Simulation summary

Within CHGNet 0.3.0 (machine-learned potential), PdCoOSe (space group R3m) is found to have a unit cell volume (hexagonal axes) of 178.1 Å³ and a number of atoms in the cell of 12.

Within OFR2, BaAl2 (space group Fd-3m, no. 227) is found to have a conventional cell volume (24 atoms) of 600.3 Å³.

Within DFT (PBEsol), CuIn3 (space group P21/m) is found to have a cell volume (8 atoms) of 168.7 Å³.

ordered Hg0.75Zn0.25Se (space group I-42m, no. 121) was studied in MACE-MPA-0 (machine-learned potential), where its cell volume equals 463.8 Å³ and its number of atoms in the cell equals 16.

Within r²SCAN+rVV10, AgBeAsO4 (space group R-3m, no. 166) is found to have a unit cell volume (hexagonal axes, 42 atoms) of 538.4 Å³.

Within r²SCAN+rVV10, RbAlBr4 (space group Pnma) is found to have a unit cell volume of 831.8 Å³ and a number of atoms in the cell of 24.

LaPmPdSe3 (space group P2_1/m, no. 11) was studied in r²SCAN+rVV10, where its unit cell volume (12 atoms) equals 302.2 Å³ and its volume per atom equals 25.18 Å³.

Within HSE06 hybrid DFT, YScN2 (space group Cmmm, no. 65) is found to have a volume of the unit cell (Z = 6) of 311.6 Å³ and a volume per atom of 12.98 Å³.

Within r²SCAN+rVV10, Tl2AgPbBr5 (space group Cmc2_1, no. 36) is found to have a volume of the unit cell of 1140 Å³ and a number of atoms in the cell of 36.

Within HSE06 hybrid DFT, Sc2S (space group I4/mmm, no. 139) is found to have a volume of the unit cell (Z = 4) of 210.2 Å³.

Within r2SCAN meta-GGA, Mo2CrB2 (space group P4/mbm, no. 127) is found to have a unit cell volume of 105.8 Å³ and a number of formula units Z of 2.

Ba2LaBiO6 (space group I4/m, no. 87) was studied in r2SCAN meta-GGA, where its unit cell volume (20 atoms) equals 340.8 Å³.

MoClF2 (space group Imma, no. 74) was studied in r2SCAN meta-GGA, where its volume of the conventional unit cell (16 atoms) equals 264.2 Å³.

Within DFT (PBEsol), elpasolite Rb2NaScF6 is found to have a unit cell volume of 633.2 Å³ and a number of formula units Z of 4.

CdPd (space group P-6m2, no. 187) was studied in r2SCAN meta-GGA, where its unit cell volume equals 34.52 Å³ and its number of formula units Z equals 1.

Within DFT (PBEsol), Sr2TiSnO6 (space group I4/m, no. 87) is found to have a unit cell volume of 249.9 Å³ and a number of atoms in the cell of 20.